At the r2SCAN level, Na2In2ZrS6 (space group No. 12) shows a Bader partial charge averaged over Na sites of 0.87 e, a Bader partial charge averaged over In sites of 1.46 e, a Bader partial charge averaged over Zr sites of 2.27 e and a Bader partial charge averaged over S sites of -1.16 e.

At the r2SCAN level, Ta6Cr5Mn (space group No. 71) shows a Bader partial charge averaged over Ta sites of 0.38 e, a Bader partial charge averaged over Cr sites of -0.29 e and a Bader partial charge averaged over Mn sites of -0.78 e.

At the r2SCAN level, Ca2Au5Zn4 (space group No. 71) shows a Bader partial charge averaged over Ca sites of 1.45 e, a Bader partial charge averaged over Au sites of -0.79 e and a Bader partial charge averaged over Zn sites of 0.27 e.

At the r2SCAN+U+rVV10 level, ZnMnBr4 (space group No. 166) shows a Bader partial charge averaged over Zn sites of 1.09 e, a Bader partial charge averaged over Mn sites of 1.35 e and a Bader partial charge averaged over Br sites of -0.61 e.

At the r2SCAN+rVV10 level, Li2SnGeBr6 (space group No. 146) shows a Bader partial charge averaged over Li sites of 0.91 e, a Bader partial charge averaged over Sn sites of 1.19 e, a Bader partial charge averaged over Ge sites of 1.02 e and a Bader partial charge averaged over Br sites of -0.67 e.

At the r2SCAN level, Hf3PdAl3Ge2 (space group No. 189) shows a Bader partial charge averaged over Hf sites of 1.39 e, a Bader partial charge averaged over Pd sites of -3.37 e, a Bader partial charge averaged over Al sites of 1.32 e and a Bader partial charge averaged over Ge sites of -2.38 e.

At the r2SCAN level, FeNi5Pd2 (space group No. 139) shows a Bader partial charge averaged over Fe sites of 0.53 e, a Bader partial charge averaged over Ni sites of -0.01 e and a Bader partial charge averaged over Pd sites of -0.25 e.

At the r2SCAN level, Ti2CoAs (space group P21/m) shows a Bader partial charge averaged over Ti sites of 1.37 e, a Bader partial charge averaged over Co sites of -1.32 e and a Bader partial charge averaged over As sites of -1.42 e.

According to r2SCAN, CrRhPd2 (space group P4/mmm) has a Bader partial charge averaged over Cr sites of 1.03 e, a Bader partial charge averaged over Rh sites of -0.32 e and a Bader partial charge averaged over Pd sites of -0.35 e.

At the r2SCAN level, Pd2MnIn (space group No. 123) shows a Bader partial charge averaged over Pd sites of -0.72 e, a Bader partial charge averaged over Mn sites of 0.86 e and a Bader partial charge averaged over In sites of 0.59 e.

At the r2SCAN level, Na3Sc2PaS6 (space group C2/m) shows a Bader partial charge averaged over Na sites of 0.86 e, a Bader partial charge averaged over Sc sites of 1.80 e, a Bader partial charge averaged over Pa sites of 2.15 e and a Bader partial charge averaged over S sites of -1.39 e.

According to r2SCAN+rVV10, C10H8I2N2Zn (space group No. 15) has a Bader partial charge averaged over N sites of -1.36 e, a Bader partial charge averaged over H sites of 0.10 e, a Bader partial charge averaged over Zn sites of 0.98 e, a Bader partial charge averaged over C sites of 0.20 e and a Bader partial charge averaged over I sites of -0.54 e.

According to r2SCAN, AuInS2 (space group No. 13) has a Bader partial charge averaged over Au sites of 0.19 e, a Bader partial charge averaged over In sites of 1.43 e and a Bader partial charge averaged over S sites of -0.81 e.

According to r2SCAN, SrAu12Al6 (space group R-3m) has a Bader partial charge averaged over Sr sites of 1.49 e, a Bader partial charge averaged over Au sites of -1.07 e and a Bader partial charge averaged over Al sites of 1.89 e.

At the r2SCAN level, Pb8Te (space group I4/mmm) shows a Bader partial charge averaged over Pb sites of 0.08 e and a Bader partial charge averaged over Te sites of -0.64 e.

According to r2SCAN, Mg3TiCo2 (space group Fd-3m) has a Bader partial charge averaged over Mg sites of 1.40 e, a Bader partial charge averaged over Ti sites of 0.92 e and a Bader partial charge averaged over Co sites of -2.56 e.

At the r2SCAN level, Sc2Cu2Ga (space group No. 127) shows a Bader partial charge averaged over Sc sites of 1.54 e, a Bader partial charge averaged over Cu sites of -1.17 e and a Bader partial charge averaged over Ga sites of -0.73 e.

According to r2SCAN+rVV10, C6H10CuN8O6 (space group P-1) has a Bader partial charge averaged over Cu sites of 1.10 e, a Bader partial charge averaged over C sites of 1.99 e, a Bader partial charge averaged over O sites of -1.26 e, a Bader partial charge averaged over N sites of -1.30 e and a Bader partial charge averaged over H sites of 0.49 e.

At the r2SCAN level, SnNb3Se6 (space group No. 182) shows a Bader partial charge averaged over Sn sites of 1.04 e, a Bader partial charge averaged over Nb sites of 1.42 e and a Bader partial charge averaged over Se sites of -0.88 e.

At the r2SCAN level, Sc2Hf2Zr3 (space group No. 12) shows a Bader partial charge averaged over Sc sites of 0.95 e, a Bader partial charge averaged over Hf sites of -0.51 e and a Bader partial charge averaged over Zr sites of -0.28 e.

At the r2SCAN+rVV10 level, (H3O)Al(H5O2)F5·2H2O (space group No. 7) shows a Bader partial charge averaged over Al sites of 2.64 e, a Bader partial charge averaged over O sites of -1.26 e, a Bader partial charge averaged over H sites of 0.66 e and a Bader partial charge averaged over F sites of -0.86 e.

At the r2SCAN level, Sr10Nb5O14N5 (space group C2/m) shows a Bader partial charge averaged over Sr sites of 1.57 e, a Bader partial charge averaged over Nb sites of 2.47 e, a Bader partial charge averaged over O sites of -1.40 e and a Bader partial charge averaged over N sites of -1.69 e.

At the r2SCAN level, Sr3Au (space group No. 62) shows a Bader partial charge averaged over Sr sites of 0.85 e and a Bader partial charge averaged over Au sites of -2.56 e.

According to r2SCAN, LiSiF5 (space group No. 15) has a Bader partial charge averaged over Li sites of 0.92 e, a Bader partial charge averaged over Si sites of 3.42 e and a Bader partial charge averaged over F sites of -0.87 e.

According to r2SCAN, Ag7Zn2Ga2 (space group Imm2) has a Bader partial charge averaged over Ag sites of -0.15 e, a Bader partial charge averaged over Zn sites of 0.29 e and a Bader partial charge averaged over Ga sites of 0.24 e.

At the r2SCAN level, Sr4Zr4O11 (space group No. 1) shows a Bader partial charge averaged over Sr sites of 1.57 e, a Bader partial charge averaged over Zr sites of 2.34 e and a Bader partial charge averaged over O sites of -1.42 e.

At the r2SCAN level, Ca3LaMg8 (space group No. 160) shows a Bader partial charge averaged over Ca sites of 1.25 e, a Bader partial charge averaged over La sites of 0.78 e and a Bader partial charge averaged over Mg sites of -0.57 e.

According to r2SCAN, SrMnPtO6 (space group No. 149) has a Bader partial charge averaged over Sr sites of 1.71 e, a Bader partial charge averaged over Mn sites of 2.02 e, a Bader partial charge averaged over Pt sites of 1.94 e and a Bader partial charge averaged over O sites of -0.95 e.

At the r2SCAN+rVV10 level, Ba3CaY3Te8 (space group No. 166) shows a Bader partial charge averaged over Ba sites of 1.35 e, a Bader partial charge averaged over Ca sites of 1.46 e, a Bader partial charge averaged over Y sites of 1.84 e and a Bader partial charge averaged over Te sites of -1.38 e.

At the r2SCAN level, IrPt4 (space group No. 87) shows a Bader partial charge averaged over Ir sites of 0.18 e and a Bader partial charge averaged over Pt sites of -0.05 e.

According to r2SCAN+rVV10, Ba10Sb4O3 (space group No. 139) has a Bader partial charge averaged over Ba sites of 1.23 e, a Bader partial charge averaged over Sb sites of -1.95 e and a Bader partial charge averaged over O sites of -1.49 e.

At the r2SCAN level, Mg2Ir2Si (space group No. 127) shows a Bader partial charge averaged over Mg sites of 1.60 e, a Bader partial charge averaged over Ir sites of -2.26 e and a Bader partial charge averaged over Si sites of 1.32 e.